Simulation summary

r²SCAN+rVV10 predicts that Bi(0001) [R-3m]/BaAl2O4(0001) [P6322] (remark: this method failed a lab check: work of separation) has an interfacial work of separation of 0.42 J/m^2. r²SCAN+rVV10 gives F-43m AlAs(110) on F-43m Li2AgSb(110) an interfacial work of separation of 0.76 J/m^2, a minimum distance across the interface d_min of 2.51 Å and an interface dipole of 0.44 eV. r²SCAN+rVV10 predicts that Y2C(10-14) [R-3m]/AlGaN2(010) [Pmc21] [wurtzite (10-10)] (remark: this method failed a lab check: work of separation) has an interfacial work of separation of 2.13 J/m^2. r²SCAN+rVV10 predicts that GaN(10-10) [P63mc]/RuSi(100) [P213] has an interfacial work of separation of 2.09 J/m^2, a minimum distance across the interface d_min of 1.88 Å and an interface dipole of -0.07 eV. r²SCAN+rVV10 predicts that Ba3P2O8(01-15) [R-3m]/BaH2(011) [Pnma] has an interfacial work of separation of 0.87 J/m^2, a minimum distance across the interface d_min of 2.56 Å and an interface dipole of -0.18 eV. r²SCAN+rVV10 predicts that Ag(100) [Fm-3m]/CrO2(100) [P42/mnm] has an interfacial work of separation of 1.52 J/m^2, a minimum distance across the interface d_min of 2.13 Å and a contact potential difference of -2.20 eV. r²SCAN+rVV10 predicts that Pt(111) [Fm-3m]/MgGeN2(100) [Pna21] (remark: this method failed a lab check: work of separation) has an interfacial work of separation of 2.53 J/m^2. r²SCAN+rVV10 predicts that LaGa2(0001) [P6/mmm]/Ti5Te4(110) [I4/m] has an interfacial work of separation of 1.56 J/m^2, a minimum distance across the interface d_min of 2.88 Å and a contact potential difference of -0.42 eV. r²SCAN+rVV10 predicts that Tm2O3(110) [Ia-3]/HfO2(110) [Pca21] has an interfacial work of separation of 3.44 J/m^2, a minimum distance across the interface d_min of 2.08 Å and an interface dipole of -1.03 eV. r²SCAN+rVV10 gives F-43m ZnS(110) on Pnnm PtO2(010), fit 2 an interfacial work of separation of 1.54 J/m^2, a minimum distance across the interface d_min of 1.64 Å and an interface dipole of -2.16 eV. r²SCAN+rVV10 predicts that I41/a CaWO4(101) on C2/c BiVO4(11-1), fit 2 has an interfacial work of separation of 1.50 J/m^2, a minimum distance across the interface d_min of 2.43 Å and an interface dipole of -0.761 eV. r²SCAN+rVV10 predicts that Ru(0001) on Si-ended RuSi(111) (caesium chloride structure) has an interfacial work of separation of 4.29 J/m^2, an interfacial work of adhesion (bounded above by 2γ of the metal) of 4.29 J/m^2, a wetting angle of 71 ° and an equilibrium interfacial distance d0 of 1.76 Å.